Computed values

We ran DFT-HSE06 on B migration by the interstitial mechanism in BeO (wurtzite, charge -1) (remark: this method missed its lab check) and found that its hopping barrier within the (0 0 1) plane is 0.78 eV.
We ran DFT-r2SCAN on W migration by the interstitial mechanism in C (Fd-3m) (diamond-cubic, charge 0) and found that its 3D migration barrier is 4.09 eV.
We ran DFT-r2SCAN on interstitial Pd (Pd_i) diffusion in HfSiO4 (I41/amd, No. 141) (zircon-type, q = 0) and found that its migration energy along [0 0 1] is 0.10 eV and its migration barrier ΔE_m in all three dimensions (upper limit) is 2.39 eV.
We ran r2SCAN on a learned potential's paths on interstitial Ti (Ti_i) diffusion in alpha-Ti (path: the easiest) and found that its E_m is 0.34 eV.
We ran DFT-r2SCAN on interstitial Ge (Ge_i) diffusion in La2O3 (P-3m1, No. 164) (hexagonal, q = 0) (remark: The lowest form's or the saddle's largest moves, in the smaller cell and then in HSE06, add up to over 0.8 Å, so HSE06's value is less sure) and found that its barrier to migration along the (0 0 1) plane is 0.94 eV and its migration barrier ΔE_m in all three dimensions (upper limit) is 1.48 eV.
We ran HSE06 on a learned potential's paths on interstitial In (In_i) diffusion in CuAu-type In0.5Ga0.5P (ion charge: 3, path: the easiest) and found that its E_m is 0.75 eV.
When interstitial C (C_i) diffusion in W (Im-3m, No. 229) (bcc) is calculated with DFT-r2SCAN, the 3D migration barrier is 1.65 eV.
We ran RPA+ on HSE06's orbitals on Fe migration by the interstitial mechanism in HfZrO4 (ordered ferroelectric, charge 0, unpaired electrons: 2) (remark: this method missed its lab check) and found that its migration energy along the [1 0 0] direction is 1.71 eV.
When interstitial Zn (Zn_i) diffusion in GaAs (zinc-blende, q = +2) is calculated with RPA+ on r2SCAN's orbitals, the 3D migration barrier is 0.48 eV.
When vacancy-mediated O self-diffusion in orthorhombic LaGaO3 (Pnma, No. 62) (ion charge: -2, path: the easiest) is calculated with r2SCAN on a learned potential's paths, the E_m is 0.34 eV.
We ran HSE06 on a learned potential's paths on vacancy-mediated Cd self-diffusion in ordered Hg0.25Cd0.75Te (P-43m, No. 215) (ion charge: 2, path: the easiest) and found that its E_m is 1.14 eV.
When Ga-vacancy-assisted migration of Ga-site Ge in GaN (wurtzite, q = -2) is calculated with DFT-r2SCAN (remark: this method missed its lab check), the hopping barrier within the (0 0 1) plane is 2.58 eV.
When interstitial Co (Co_i) diffusion in Al2O3 (corundum, q = +1, unpaired electrons: 2) is calculated with RPA+ on r2SCAN's orbitals (remark: this method missed its lab check), the hopping barrier within the (0 0 1) plane is 3.11 eV.